crystal  space group  functional  result
BaBi₂Nb₂O₉  I4/mmm, tetragonal  HSE06 hybrid DFT  volume of the conventional unit cell 380.8 Å³; number of formula units Z 2
Sr₂CaCl₆  P6̄2m, hexagonal  r2SCAN meta-GGA  volume of the conventional unit cell 219.1 Å³; number of atoms in the cell 9
LuCo₃B₂  P6/mmm, hexagonal  r2SCAN+rVV10  volume of the conventional unit cell 62.22 Å³; number of atoms in the cell 6; volume per atom 10.37 Å³
AlTaO₄  P2/c, monoclinic  r2SCAN meta-GGA  volume of the conventional unit cell (Z = 2) 120.5 Å³
Ta₂NbMoC₄  R3m, rhombohedral  optB88-vdW  volume of the conventional unit cell (hexagonal axes) 264.1 Å³; number of atoms in the cell 24; volume per atom 11.00 Å³
In₂PSb  R3m, rhombohedral  DFT (PBEsol)  volume of the conventional unit cell (hexagonal axes) 715.9 Å³; number of formula units Z 6
BiSbAs₂  Pm, monoclinic  r2SCAN+rVV10  volume of the conventional unit cell (Z = 1) 108.4 Å³
In2AlP2As  P3m1  DFT (PBE)  volume of the conventional unit cell (6 atoms) 152.0 Å³; volume per atom 25.34 Å³
TiWRuCu  P4mm, tetragonal  r2SCAN meta-GGA  volume of the conventional unit cell (Z = 1) 57.27 Å³
α-RbN3  I4/mcm  r2SCAN meta-GGA  volume of the conventional unit cell (Z = 4) 298.2 Å³
Mg₂GaSbN₄  Pmc2₁, orthorhombic  r2SCAN meta-GGA  volume of the conventional unit cell 207.0 Å³; number of atoms in the cell 16
Fe₃Ge  Pm3̄m, cubic  BLYP  volume of the conventional unit cell 50.77 Å³; number of formula units Z 1
Pd6P  P21/c  r2SCAN meta-GGA  volume of the conventional unit cell (Z = 4) 421.1 Å³; volume per atom 15.04 Å³
(SCl₂)(I₂)  C2/c, monoclinic  rev-vdW-DF2  volume of the conventional unit cell (20 atoms) 683.0 Å³
Re₂RuPtSi₂  Pmn2₁, orthorhombic  MACE-MPA-0 (machine-learned potential)  volume of the conventional unit cell 165.6 Å³; number of formula units Z 2
Ge(NH₂)₂  Cmc2₁, orthorhombic  r2SCAN meta-GGA  volume of the conventional unit cell 273.8 Å³; number of formula units Z 4
K4ZnP2  R-3m  DFT (PBEsol)  volume of the conventional unit cell (hexagonal axes, 21 atoms) 698.1 Å³; volume per atom 33.25 Å³
BNH₅Cl  Cmc2₁, orthorhombic  r2SCAN+D3(BJ)  volume of the conventional unit cell 308.1 Å³; number of formula units Z 4
CuZnP₂O₇  P2₁/c, monoclinic  r2SCAN+U  volume of the conventional unit cell 477.0 Å³; number of atoms in the cell 44
Pd₂AuIn₄  C2/m, monoclinic  SevenNet-l3i5 (machine-learned potential)  volume of the conventional unit cell (Z = 2) 314.9 Å³
LuHf₅Si₄  Amm2, orthorhombic  r2SCAN meta-GGA  volume of the conventional unit cell (Z = 2) 369.2 Å³
LaLiO₂  P3m1, trigonal  SevenNet-0 (machine-learned potential)  volume of the conventional unit cell 67.55 Å³; number of formula units Z 1
wurtzite BeS  P63mc  PET-OMat-S (machine-learned potential)  volume of the conventional unit cell 58.13 Å³; number of atoms in the cell 4
calcite CaCO₃  R3̄c, rhombohedral  r2SCAN meta-GGA  volume of the conventional unit cell (hexagonal axes, Z = 6) 367.8 Å³; volume per atom 12.26 Å³
AgBiCl4  C2/m  vdW-DF-C09  volume of the conventional unit cell 316.0 Å³; number of formula units Z 2
C₂₂H₄₀N₄  P1̄, triclinic  r2SCAN+rVV10  volume of the conventional unit cell (66 atoms) 510.8 Å³
Mg₂Hg₄Se₃S₃  P1, triclinic  PET-OMAD-S (machine-learned potential)  volume of the conventional unit cell 311.5 Å³; number of formula units Z 1
NaLiBr2  P4/mmm  DFT-LDA  volume of the conventional unit cell 87.57 Å³; number of formula units Z 1
Ba3SnTi2O9  Cmmm  MACE-MPA-0 (machine-learned potential)  volume of the conventional unit cell (30 atoms) 407.2 Å³
C₈H₂₄Ga₂N₂  P2₁/c, monoclinic  PET-OMat-S+D3(BJ) (machine-learned potential)  volume of the conventional unit cell 640.1 Å³; number of formula units Z 2
Ti₂MoRu  Fm3̄m, cubic  DFT (PBEsol)  volume of the conventional unit cell (16 atoms) 234.4 Å³
ZrSiO₄  P2, monoclinic  DFT (PBEsol)  volume of the conventional unit cell 303.7 Å³; number of atoms in the cell 18; volume per atom 16.87 Å³